First-principles data

With r2SCAN+rVV10 on a learned potential's paths, we obtain for vacancy-mediated tellurium self-diffusion in rhombohedral Sb2Te3 (ion charge: -2, path: the easiest that leads in all three directions) a migration barrier in all three directions of 1.42 eV.
With r2SCAN on a learned potential's paths, we obtain for Ge migration by the interstitial mechanism in TiNiGe (Pnma) (path: the easiest that leads in all three directions) a migration barrier in all three directions of 1.05 eV.
Calculations on Sr migration by the vacancy mechanism in SrBiO3 (P21/c) (charge: 2, path: the easiest that leads in all three directions) with r2SCAN on a learned potential's paths yield a migration barrier in all three directions of 2.23 eV.
With r2SCAN on a learned potential's paths, we obtain for vacancy-mediated sulfur self-diffusion in Sc5GeS4 (I4/m) (path: the easiest that leads in all three directions) a migration barrier in all three directions of 3.14 eV.